Calculated properties

Sr2Ge3O8 (C2/m), N on O's site, site 4i at 0.09 0 0.4; r2SCAN with HSE06 band edges; zero phonon line (electron capture at charge 0) 2.61 eV; relaxation energy (electron capture at charge 0) 1.08 eV; mean phonon energy (electron capture at charge 0) 68 meV; lower bound on the Huang Rhys factor (electron capture at charge 0) 15.9; classical barrier to nonradiative capture (electron capture at charge 0) 0.53 eV; emission peak if radiative (electron capture at charge 0) 1.52 eV
Zr2FeGa3 (P63/mmc); r2SCAN; electrons per atom (filled shells, Zr 4d) 3.1; band centre from the Fermi level (filled shells, Zr 4d) -1.77 eV; electrons per atom (filled shells, Fe 3d) 6.7; band centre from the Fermi level (filled shells, Fe 3d) -2.63 eV; electrons per atom (filled shells, Ga 4s) 1.0; band centre from the Fermi level (filled shells, Ga 4s) -7.14 eV
CaCdI₄ (C2/m, #12), freestanding sheet, 1-layer-thick film; HSE06+D3; cleavage energy 0.1 J/m²
Ba₂AlBiO₆ (Fm-3m, #225); r2SCAN (remark: doubtful: the gap is so narrow that the bands may be inverted); hole mass (harmonic mean over directions) 1.006 m_e
Zn₂SnGeP₄ (I-4, #82), conduction electrons; r2SCAN + spin-orbit coupling; Seebeck coefficient at 600 K (doping 1e+18 per cm³) -572 μV/K; Seebeck coefficient at 600 K (doping 1e+19 per cm³) -380 μV/K; Seebeck coefficient at 600 K (doping 1e+20 per cm³) -221 μV/K; Seebeck coefficient at 600 K (doping 1e+21 per cm³) -111 μV/K
Lu₂NBi (P4/nmm, #129); SevenNet-l3i5 (machine-learned potential); volume 22 Å³ per atom
MnPdCu₂ (P4/mmm, #123); r2SCAN + spin-orbit coupling; orbital moments (spins along c, Cu) 0.009 μB; orbital moments (spins along a, Pd) 0.019 μB; orbital moments (spins along a, Cu) 0.008 μB
TiO(SeO₄) (Pnma, #62); r2SCAN shifted to the HSE06 gap; onset of direct absorption at 1 per μm 3.85 eV; calculated onset above band gap 0.00 eV; onset of direct absorption at 10 per μm 3.89 eV; direct absorption at 589 nm 0.00 per μm; efficiency of an ideal solar cell 0.5 μm thick by direct absorption 0.2 %
Cu2MgSn3S8 (R-3m), at 300 K; r2SCAN; lattice thermal conductivity within one 100 nm grain (a) 1.2 W/(m K); lattice thermal conductivity within one 100 nm grain (b) 1.2 W/(m K); lattice thermal conductivity within one 100 nm grain (c) 0.98 W/(m K)
SrBiBS₄ (C2/m, #12); r2SCAN+rVV10; energy above hull 19 meV/atom; cohesive energy 4.36 eV/atom; density 4.49 g/cm³; formation energy with spin-orbit coupling -1.025 eV/atom
LaAg₅ (P6/mmm, #191); HSE06; lowest optical phonon at the zone centre (negative if imaginary) 21.31 cm⁻¹
Y3ZnAl2 (P4/mmm), (103) surface, ending in Y3ZnAl2 over Y3ZnAl2; r2SCAN; work function 3.5 eV